Computed values

At the r2SCAN level, Ba4SrPa3O12 in Im-3m shows an ε″ (interband, 0.5 eV) of 0.00, an ε″ (interband, 0.75 eV) of 0.08, an ε″ (interband, 1 eV) of 0.29, an ε″ (interband, 1.25 eV) of 0.05, an ε″ (interband, 1.5 eV) of 0.07 and an ε″ (interband, 2 eV) of 0.22.
At the MACE-MPA-0 (machine-learned potential) level, MgCdZn2Te4 in Amm2 shows a G_VRH of 15.18 GPa, a VRH Young's modulus of 40.33 GPa, a Poisson's ratio (Voigt–Reuss–Hill average) of 0.329, a polycrystalline P-wave velocity of 3.469 km/s, a speed of sound (shear waves, polycrystal) of 1.753 km/s and an elastic-constant Debye temperature TD of 183.0 K.
According to SevenNet-l3i5 (machine-learned potential), ordered Sb2S1.5SeTe0.5 in P3m1, #156 (remark: doubtful: it includes the strain energy of another functional's geometry) has a ΔHf of -0.2 eV/atom.
According to r2SCAN, CoHfNiSc in F-43m, #216 has a rigidity modulus of 68.1 GPa, an E of 173 GPa, a Poisson ratio (ν) of 0.27, a ρ of 8.97 g/cm^3, a bulk modulus under hydrostatic loading of 127 GPa and an A^U of 0.01.
At the r2SCAN level, GaPt2Sc in I4/mmm, #139 shows a number of electrons in occupied 3d states per Sc atom of 1.9, a centre of gravity of the occupied Sc 3d states with respect to the Fermi energy of -3.32 eV, a number of electrons in occupied 5d states per Pt atom of 8.9, a centre of gravity of the occupied Pt 5d states with respect to the Fermi energy of -4.17 eV, a number of electrons in occupied 4s states per Ga atom of 1.2 and a centre of gravity of the occupied Ga 4s states with respect to the Fermi energy of -7.52 eV.
At the r2SCAN level, TiTaMnCo in F-43m shows a real part ε1 of the complex permittivity for 633 nm light of 14 and an ε2 at 633 nm of 28.
According to r2SCAN, LaN4Na2Tc in Pmn2_1, #31 has an average net Bader charge per Na atom of 0.85 e, an average net Bader charge per La atom of 1.94 e, an average net Bader charge per Tc atom of 1.96 e and an average net Bader charge per N atom of -1.40 e.
At the PBEsol level, Ag5LaSe4 in C2/m, #12 shows a calculated electronic band gap of 0.0 eV.
According to r2SCAN+rVV10, the tetragonal ZrH2(101)/α2-Ti3Al(10-10) interface has a work of separation W_sep of 3.08 J m⁻², a shortest distance across the interface of 1.85 Å and an interfacial contact potential of 0.275 eV.
According to HSE06, the (110) face of Hf4MoPd3 in P4/mmm, #123 (4.6 Å thick film) has a calculated electronic band gap of 0.0 eV.
At the r2SCAN level, huntite-type B4O12Sc3Y shows a highest infrared-active longitudinal optical mode frequency of 1420 cm⁻¹.
At the r2SCAN with HSE06 band edges level, a Zn vacancy in BeN4Si2Zn in I-4, #82 shows a double acceptor level (-1/-2) above Ev of 2.20 eV and a double acceptor level (-1/-2) below Ec of 2.58 eV.